First-principles data

Formula	Space group	Functional	Result	experimental value
Cs2GeF6	Fm-3m, No. 225	r2SCAN	shear modulus 7 GPa; Young's modulus 18 GPa	-
CsRb2Cu3As2	R-3m, No. 166	r2SCAN+rVV10	shear modulus 12.7 GPa; Young's modulus 32.9 GPa; Poisson ratio 0.30; density 4.94 g/cm³; hydrostatic bulk modulus 26.8 GPa; universal anisotropy index 1.6	-
ScZrFe2Si2C	Cm	r2SCAN	shear modulus 95.0 GPa; Young's modulus 229 GPa; Poisson ratio 0.21; density 5.50 g/cm³; hydrostatic bulk modulus 125 GPa; universal anisotropy index 0.55	-
Pt2ZnAl2	P-3m1, No. 164	r2SCAN	shear modulus 63.3 GPa; Young's modulus 168 GPa; Poisson ratio 0.33; density 10.6 g/cm³; hydrostatic bulk modulus 160 GPa; universal anisotropy index 0.43	-
A15 Mo3Si	Pm-3n, No. 223	r2SCAN	shear modulus 140 GPa; Young's modulus 357 GPa; Poisson ratio 0.28; density 9.00 g/cm³; hydrostatic bulk modulus 265 GPa; universal anisotropy index 0.17	Young's modulus = 295 GPa (A15), density = 8.9 g/cm³ (A15)
Ag2BeSiSe4	I-4, No. 82	r2SCAN	shear modulus 19.0 GPa; Young's modulus 51.8 GPa; Poisson ratio 0.36; density 5.29 g/cm³; hydrostatic bulk modulus 61.3 GPa; universal anisotropy index 0.51	-
BaPt2O6	P-31m	r2SCAN	shear modulus 33.9 GPa; Young's modulus 90.9 GPa; Poisson ratio 0.34; density 7.50 g/cm³; hydrostatic bulk modulus 89.7 GPa; universal anisotropy index 1.0	-
BaNiSn2	R-3m	r2SCAN	shear modulus 31.0 GPa; Young's modulus 78.6 GPa; Poisson ratio 0.27; density 6.63 g/cm³; hydrostatic bulk modulus 55.4 GPa; universal anisotropy index 1.4	-
SrMg2Ga2N4	Cm, No. 8	r2SCAN	shear modulus 74.5 GPa; Young's modulus 187 GPa; Poisson ratio 0.26; density 4.77 g/cm³; hydrostatic bulk modulus 129 GPa; universal anisotropy index 0.26	SrMg2Ga2N4 (tetragonal, I4/m): density = 4.77 g/cm³ (173 K, calculated from X-ray cell)
Pd5Pt6Zn	Immm	r2SCAN	shear modulus 59.5 GPa; Young's modulus 164 GPa; Poisson ratio 0.38; density 16.4 g/cm³; hydrostatic bulk modulus 223 GPa; universal anisotropy index 0.75	-
La5IrSb2	Pnma, No. 62	r2SCAN	shear modulus 25 GPa; Young's modulus 66 GPa	-
Bi4Nb10TcTeO36	P1	r2SCAN	shear modulus 68 GPa; Young's modulus 164 GPa	-
Sc3RuRh2	P4/mmm	r2SCAN	shear modulus 65.1 GPa; Young's modulus 171 GPa; Poisson ratio 0.31; density 7.44 g/cm³; hydrostatic bulk modulus 151 GPa; universal anisotropy index 0.21	-
Ba2MgIn4Al3	P-4m2, No. 115	r2SCAN	shear modulus 30.8 GPa; Young's modulus 75.3 GPa; Poisson ratio 0.22; density 5.13 g/cm³; hydrostatic bulk modulus 45.2 GPa; universal anisotropy index 0.14	-
HfCoNiSi2	I-4m2, No. 119	r2SCAN	shear modulus 102 GPa; Young's modulus 259 GPa; Poisson ratio 0.27; density 8.78 g/cm³; hydrostatic bulk modulus 187 GPa; universal anisotropy index 0.12	-
ZnInAlTe2Se2	P1, No. 1	r2SCAN+rVV10	shear modulus 20.9 GPa; Young's modulus 53.1 GPa; Poisson ratio 0.27; density 5.17 g/cm³; hydrostatic bulk modulus 38.1 GPa; universal anisotropy index 1.2	-
fassinaite (Pb2(CO3)(S2O3))	-	r2SCAN	shear modulus 21.0 GPa; Young's modulus 56.0 GPa; Poisson ratio 0.33; density 5.89 g/cm³; hydrostatic bulk modulus 56.2 GPa; universal anisotropy index 0.21	density = 5.947 g/cm³ (fassinaite, calculated from lattice parameters, X-ray)
ZrNbNi6	P-6m2	r2SCAN	shear modulus 86.0 GPa; Young's modulus 227 GPa; Poisson ratio 0.32; density 8.98 g/cm³; hydrostatic bulk modulus 210 GPa; universal anisotropy index 0.33	-
Ag2WMoO6	Fm-3m, No. 225	r2SCAN	shear modulus 81 GPa; Young's modulus 219 GPa	-
Hf3NiRh2Ga3	P-62m	r2SCAN	shear modulus 71.8 GPa; Young's modulus 189 GPa; Poisson ratio 0.31; density 11.6 g/cm³; hydrostatic bulk modulus 166 GPa; universal anisotropy index 0.83	-
Li4TlInBi2	P-3m1	r2SCAN+rVV10	shear modulus 21 GPa; Young's modulus 52 GPa	-
inverse spinel Zn2SnO4	Imma, No. 74	r2SCAN+rVV10	shear modulus 65 GPa; Young's modulus 173 GPa	-
Zr2CoAl3	R-3m, No. 166	r2SCAN	shear modulus 96.1 GPa; Young's modulus 229 GPa; Poisson ratio 0.19; density 5.34 g/cm³; hydrostatic bulk modulus 125 GPa; universal anisotropy index 0.00	-
ThPd5	P6/mmm	r2SCAN	shear modulus 51 GPa; Young's modulus 137 GPa	-